Simulation summary

r2SCAN+rVV10 predicts that SnGaON (Pca2$_{1}$, orthorhombic) (T = 300 K) has a median free path (heat carriers) of 270 nm, a median speed (heat carriers) of 2.7 km/s and a median lifetime (heat carriers) of 94 ps.
r²SCAN predicts that Al$_{2}$AuY (Cmcm, orthorhombic) has an electrons per atom (filled shells, Y 4d) of 2.3, a band centre from the Fermi level (filled shells, Y 4d) of -2.78 eV, an electrons per atom (filled shells, Au 5d) of 9.5, a band centre from the Fermi level (filled shells, Au 5d) of -6.11 eV, an electrons per atom (filled shells, Al 3p) of 2.4 and a band centre from the Fermi level (filled shells, Al 3p) of -3.52 eV.
HSE06 predicts that Zr2AuB2 (Cmmm) has a calculated band gap of 0.00 eV.
HSE12s gives the MoW$_{3}$(100) surface (I4/mmm, tetragonal) (4.5 Å thick film) a calculated band gap of 0.00 eV.